r²SCAN predicts that Tl2Cu2SnS4 (space group Ibam) has an a-axis hole mass mh,a of 0.47 m0, an effective mass of holes in the c direction of 0.80 m0 and a hole effective mass along the b axis of 3.0 m0.
r²SCAN+rVV10 gives RbNaTe5 (space group Cm) a hole effective mass along the b axis of 0.18 m0, a valence-band hole effective mass at an angle of 12° to c of 0.47 m0 and a hole effective mass at 12° from the normal to the bc plane of 0.81 m0.
r²SCAN+rVV10 gives C17H14N4S (space group P2_1) a hole effective mass along the b axis of 1.1 m0 and an a-axis hole mass mh,a of 1.8 m0.
r²SCAN+rVV10 predicts that KNbI3Cl3 (space group R3m) has an in-plane (ab) hole effective mass of 0.83 m0 and an effective mass of holes in the c direction of 2.6 m0.
r²SCAN+rVV10 predicts that La5C2I9 (space group P-1) has a valence-band hole effective mass at an angle of 8° to c of 1.6 m0 and a hole effective mass at 3° from the b axis of 5.5 m0.
r²SCAN predicts that cobalt diphosphide (CoP2) (space group P2_1/c) has a hole effective mass at 8° from the normal to the bc plane of 0.29 m0, a hole effective mass along the b axis of 1.2 m0 and a valence-band hole effective mass at an angle of 8° to c of 1.5 m0.
r²SCAN+U predicts that Gd3FeO6 (space group Cmc2_1) has an effective mass of holes in the c direction of 3.1 m0, a hole effective mass along the b axis of 10 m0 and an a-axis hole mass mh,a of 20 m0.
r²SCAN+rVV10 gives C10H6ClNO (space group P2_1/c) an a-axis hole mass mh,a of 2.1 m0 and a hole effective mass along the b axis of 10 m0.
r²SCAN+U gives chromium orthoniobate (CrNbO4) (space group C2/m) a hole effective mass along the b axis of 0.68 m0 and an a-axis hole mass mh,a of 2.4 m0.
r²SCAN predicts that Na3PO4·3H2O (space group R3) has an in-plane (ab) hole effective mass of 22 m0 and an effective mass of holes in the c direction of 33 m0.
r²SCAN predicts that HgInF6 (space group P-1) has a mh* at 24° from [1−1−1] of 1.9 m0, a mh* at 11° from [110] of 8.9 m0 and a mh* at 2° from [1−11] of 9.9 m0.
r²SCAN+rVV10 predicts that Rb2CaHg2Se4 (space group C2/m) has a valence-band hole effective mass at an angle of 12° to c of 0.78 m0, a hole effective mass along the b axis of 0.99 m0 and a hole effective mass at 12° from the normal to the bc plane of 1.7 m0.
r²SCAN+rVV10 gives Ba6N2Te3 (space group R-3c) an in-plane (ab) hole effective mass of 3.3 m0 and an effective mass of holes in the c direction of 1.0 m0.
r²SCAN+U predicts that CaLaCrMoO6 (space group Pc) has a hole effective mass along the b axis of 2.0 m0 and a hole eff. mass (2° from a) of 2.3 m0.
r²SCAN+rVV10 predicts that PbOsCl6 (space group C2/c) has a valence-band hole effective mass at an angle of 6° to c of 4.2 m0, a hole effective mass along the b axis of 8.5 m0 and a hole effective mass at 6° from the normal to the bc plane of 21 m0.
r²SCAN+rVV10 predicts that Te2SO7 (space group Pmn21) has an a-axis hole mass mh,a of 1.1 m0, an effective mass of holes in the c direction of 3.3 m0 and a hole effective mass along the b axis of 8.8 m0.
r²SCAN predicts that TlAs2O6 (space group P-31m) has an in-plane (ab) hole effective mass of 2.6 m0 and an effective mass of holes in the c direction of 0.99 m0.
r²SCAN predicts that Na3PdIn3O8 (space group R-3m) has an in-plane (ab) hole effective mass of 1.5 m0.
r²SCAN+rVV10 predicts that Rb2KBP2 (space group C2/c) has an effective mass of holes in the [101] direction of 1.7 m0, an effective mass of holes in the [10−1] direction of 2.7 m0 and a hole effective mass along the b axis of 3.2 m0.
r²SCAN predicts that Y3AlO6 (space group R-3) has an in-plane (ab) hole effective mass of 2.5 m0 and an effective mass of holes in the c direction of 2.0 m0.
r²SCAN gives Tm3B5O12 (space group Pmna) an effective mass of holes in the c direction of 2.5 m0, a hole effective mass along the b axis of 14 m0 and an a-axis hole mass mh,a of 18 m0.
r²SCAN gives Pb7Br2F12 (space group P-6) an in-plane (ab) hole effective mass of 28 m0 and an effective mass of holes in the c direction of 2.4 m0.
r²SCAN+rVV10 gives Mg2In2S5 (space group P-3m1) an in-plane (ab) hole effective mass of 1.6 m0.
r²SCAN+U predicts that MgV5O10 (space group P1) has a mh* at 23° from [1−10] of 0.99 m0, a mh* at 13° from [1−1−1] of 4.0 m0 and a mh* at 11° from [110] of 16 m0.
r²SCAN+rVV10 predicts that K2AgAuS2 (space group C2/m) has a hole mass 8° off the ab-plane normal of 0.71 m0, a hole effective mass along the b axis of 1.4 m0 and a hole eff. mass (8° from a) of 3.2 m0.
r²SCAN+U predicts that NiCoPuO6 (space group P-31c) has an in-plane (ab) hole effective mass of 5.4 m0 and an effective mass of holes in the c direction of 1.9 m0.
r²SCAN+rVV10 gives Tl2ThSnTe4 (space group P2/m) a hole effective mass along the b axis of 0.17 m0, a mh* at 13° from [101] of 0.26 m0 and a mh* at 10° from [10−1] of 1.4 m0.
r²SCAN+rVV10 predicts that Rb(H2Se)(SeH) (space group Cmc2_1) has an effective mass of holes in the c direction of 3.3 m0, a hole effective mass along the b axis of 5.5 m0 and an a-axis hole mass mh,a of 10 m0.
r²SCAN predicts that high-pressure Ama2 lithium tetrahydridoborate has an effective mass of holes in the c direction of 1.4 m0, a hole effective mass along the b axis of 2.0 m0 and an a-axis hole mass mh,a of 3.7 m0.
r²SCAN predicts that Cs2BeO2 (space group C2/m) has a hole eff. mass (2° from a) of 4.0 m0, a hole effective mass along the b axis of 8.6 m0 and a hole mass 2° off the ab-plane normal of 9.6 m0.
r²SCAN+rVV10 gives Ag2GaAsSe4 (space group I-4) an in-plane (ab) hole effective mass of 0.66 m0 and an effective mass of holes in the c direction of 1.1 m0.
r²SCAN+rVV10 gives KAgTe (space group P6_3/mmc) an in-plane (ab) hole effective mass of 0.25 m0 and an effective mass of holes in the c direction of 3.0 m0.